DFT results

formula; space group; functional; remark; result
orthorhombic W₂C(101) on top of monoclinic CuNbO₃(110); -; r2SCAN+rVV10; this method failed a lab check: work of separation; work of separation 2.81 J/m²
Ga₄AuPt₃Sr₂; P4̄m2, No. 115; r2SCAN; -; "field gradient Vzz (Sr) 1.41 ×10²¹ V/m²; field gradient's asymmetry (Sr) 0.39; quadrupole coupling size (Sr) 10.4 MHz; highest NQR line (Sr) 1.71 MHz"
Al₅Pt₃Ba; Cmcm, No. 63; r2SCAN; -; "elastic constant (C44) 34.8 GPa; elastic constant (C55) 43.3 GPa; elastic constant (C66) 52.7 GPa"
Yb₂LiNaF₈; Cmcm, No. 63; r2SCAN; -; "electron density of states mass 22 m_e; effective density of conduction states at 300 K 2.5e+21 per cm³; distance to the next conduction band of its spin 0.00 eV; hole density of states mass 41 m_e; effective density of valence states at 300 K 6.5e+21 per cm³; distance to the next valence band of its spin 0.00 eV"